With PBE+D4, we obtain for HgAs2O6 (space group P-31m) a volume of the conventional unit cell (9 atoms) of 106.9 Å³.
With AM05, we obtain for Y3CCl5 (space group P-62m) a volume of the conventional unit cell of 204.6 Å³ and a number of formula units Z of 1.
Calculations on ZnIn2GeO6 (space group P-3m1) with r2SCAN+D3(BJ) yield a unit cell volume (10 atoms) of 124.0 Å³.
Calculations on YAg (space group Pm-3m) with PET-OMATPES (a learned potential that was trained on r2SCAN), at its own relaxed structure and not DFT's yield a volume of the unit cell (2 atoms) of 47.68 Å³.
Calculations on Mn2CuBaKS4 (space group Cmme) with r²SCAN yield a unit cell volume of 804.2 Å³ and a number of atoms in the cell of 36.
Calculations on Co3Fe (space group P4/mmm) with MACE-MPA-0 (machine-learned potential) yield a unit cell volume of 91.21 Å³ and a number of atoms in the cell of 8.
Calculations on MoVTiN3 (space group P3m1) with PET-OMAD-S (machine-learned potential) yield a volume of the unit cell of 55.05 Å³ and a number of atoms in the cell of 6.
Calculations on AgZrSc4 (space group P4/mmm) with GGA-PBEsol yield a volume of the unit cell (6 atoms) of 132.1 Å³.